| compound | space group | functional | volume of the conventional unit cell (66 atoms) [Å³] | volume per atom [Å³] |
|---|---|---|---|---|
| Pb8Zn3F22 | P21/c | r2SCAN meta-GGA | 974.8 | 14.77 |